DFT-PBEsol run on Co6PdNi (11-20) surface (P3m1), 6.3 Å film finished: net moment = 1.46 μB/atom
DFT-r2SCAN run on Ca2Cu2Si (C2/c) finished: net moment = 0.00 μB/atom
DFT-r2SCAN run on Li2USe3 (Cmmm) finished: net moment = 0.00 μB/atom
r2SCAN+U run on Rb3PuBr7 (Cm) finished: net moment = 0.00 μB/atom
DFT-r2SCAN run on Y2ScIn (P2_1/m) finished: net moment = 0.00 μB/atom
r2SCAN+rVV10 run on Ba6Ga2NF (Fm-3m) finished: net moment = 0.18 μB/atom
DFT-r2SCAN run on Hf2TiPdN (P4/mmm) finished: net moment = 0.00 μB/atom
DFT-r2SCAN run on Fe2Al9 (P2_1/c) finished: net moment = 0.08 μB/atom
HISS run on ScBi3Fe2O9 (C2/m) finished: net moment = 0.67 μB/atom
DFT-r2SCAN run on Y3Co2In3 (C2/m) finished: net moment = 0.00 μB/atom
DFT-r2SCAN run on Hf2SnO6 (Pbcn) finished: net moment = 0.00 μB/atom
DFT-r2SCAN run on La5Co2Ni (I4/mcm) finished: net moment = 0.00 μB/atom
DFT-r2SCAN run on CoRhTiSe4 (Cm) finished: net moment = 0.00 μB/atom
DFT-r2SCAN run on Zr2CuSi (P2_1/m) finished: net moment = 0.00 μB/atom
DFT-r2SCAN run on Ba2HfTaO6 (P4/mmm) finished: net moment = 0.00 μB/atom
SOGGA run on Ti5Mo4Co (P4/mmm) finished: net moment = 0.03 μB/atom
OFR2 run on Zr4Cr2IrRh (P4/mmm), on the lattice of Nb4Cr2IrRh finished: net moment = 0.17 μB/atom
LAK run on PbMoF6 (P312), +3% uniaxial strain along [0001], other dimensions held finished: net moment = 0.25 μB/atom
DFT-r2SCAN run on Ni7Pd3 (C2/m) finished: net moment = 0.67 μB/atom
r2SCAN+rVV10 run on W2Si3As3Se4 (P-6) finished: net moment = 0.00 μB/atom
DFT-r2SCAN run on Sr2HfGeO6 (I4_122) finished: net moment = 0.00 μB/atom
DFT-HSE06 run on orthorhombic MgGeN2 (Pna21) finished: net moment = 0.00 μB/atom
DFT-r2SCAN run on BaGd2Se4 (Pnma) (remark: the magnetic order is undecided) finished: net moment = 0.00 μB/atom
DFT-PBEsol run on Ca2MnSbO6 (C2/m), +2.4% shear strain between [001] and [010] (remark: not the ground state) finished: net moment = 0.40 μB/atom